First-principles data

[r²SCAN] TiRhCuGa [#216]: energy above hull (E_hull) = 60 meV per atom, energy of cohesion = 4.77 eV/atom, DOS(EF) = 0.75 per eV per atom, bare Sommerfeld coefficient = 7.04 mJ/(mol K²), density = 8.55 g/cm3
[r²SCAN] Sc5MgIr6 [Immm]: energy above hull (E_hull) = 0.0 meV per atom, energy of cohesion = 6.41 eV/atom, DOS(EF) = 0.26 per eV per atom, bare Sommerfeld coefficient = 7.2 mJ/(mol K²), density = 11.95 g/cm3, ΔHf (incl. SOC) = -1.001 eV/atom